BaNiO3 [P6_3mc, hexagonal], +3% uniaxial strain along [11-20], other dimensions held; HSE06+BSE; energy of the first bright exciton 2.799 eV